Crystal & Space group & Case & Theory & Result \\
\hline
BiScS$_{3}$ & Pnma, No. 62 & temperature: 600, bands: hse06, carriers: holes, doping: 19 & AMSET without the carriers' screening of phonons (r2SCAN's bands fitted to HSE06's, with spin-orbit coupling) & hole mobility at 600 K (AMSET) 4 cm² V⁻¹ s⁻¹; μ$_{h}$ (AMSET, 600 K, second-best axis) 5 cm² V⁻¹ s⁻¹; fraction of hole scattering due to polar phonons in the pure crystal at 600 K 99 %; 1/τ$_{POP}$ (holes, pure crystal, 600 K) 321.8 per ps; hole mobility at p = 10¹⁹ cm⁻³ and 600 K (AMSET) 4 cm² V⁻¹ s⁻¹; AMSET-predicted p-type electrical conductivity at a carrier density of 10¹⁹ cm⁻³ and T = 600 K 6 S/cm \\
KCuSe & P6$_{3}$/mmc, No. 194 & - & AMSET without the carriers' screening of phonons (r2SCAN's bands fitted to HSE06's, with spin-orbit coupling) & hole mobility at 600 K (AMSET) 16 cm² V⁻¹ s⁻¹; maximum p-type power factor at 600 K from AMSET 16.6 μW/(cm K²); AMSET thermopower at 600 K for 10¹⁹ cm⁻³ hole doping 418 μV K⁻¹; figure of merit zT at 600 K and optimal hole doping, using an assumed value of κ$_{l}$ 0.55; μ$_{h}$ (AMSET, 600 K, second-best axis) 23 cm² V⁻¹ s⁻¹; 1/τ$_{POP}$ (holes, pure crystal, 600 K) 194.5 per ps \\
zinc-blende InP & F-43m & - & AMSET without the carriers' screening of phonons (r2SCAN's bands fitted to HSE06's, with spin-orbit coupling) & hole mobility at 600 K (AMSET) 51 cm² V⁻¹ s⁻¹; maximum p-type power factor at 600 K from AMSET 40.8 μW/(cm K²); AMSET thermopower at 600 K for 10¹⁹ cm⁻³ hole doping 421 μV K⁻¹; figure of merit zT at 600 K and optimal hole doping, using an assumed value of κ$_{l}$ 1.04; μ$_{h}$ (AMSET, 600 K, second-best axis) 51 cm² V⁻¹ s⁻¹; 1/τ$_{POP}$ (holes, pure crystal, 600 K) 58.1 per ps \\
YVNi2Sn2 & R3m & - & AMSET without the carriers' screening of phonons (r2SCAN's bands fitted to HSE06's, with spin-orbit coupling) & hole mobility at 600 K (AMSET) 23 cm² V⁻¹ s⁻¹; maximum p-type power factor at 600 K from AMSET 66.4 μW/(cm K²); AMSET thermopower at 600 K for 10¹⁹ cm⁻³ hole doping 466 μV K⁻¹; figure of merit zT at 600 K and optimal hole doping, using an assumed value of κ$_{l}$ 1.38; μ$_{h}$ (AMSET, 600 K, second-best axis) 32 cm² V⁻¹ s⁻¹; 1/τ$_{POP}$ (holes, pure crystal, 600 K) 36.5 per ps \\
Cu2HgSiTe2S2 & C2 & - & AMSET without the carriers' screening of phonons (r2SCAN's bands fitted to HSE06's, with spin-orbit coupling) & hole mobility at 600 K (AMSET) 56 cm² V⁻¹ s⁻¹; maximum p-type power factor at 600 K from AMSET 16.9 μW/(cm K²); AMSET thermopower at 600 K for 10¹⁹ cm⁻³ hole doping 303 μV K⁻¹; figure of merit zT at 600 K and optimal hole doping, using an assumed value of κ$_{l}$ 0.45; μ$_{h}$ (AMSET, 600 K, second-best axis) 42 cm² V⁻¹ s⁻¹; 1/τ$_{POP}$ (holes, pure crystal, 600 K) 66.1 per ps \\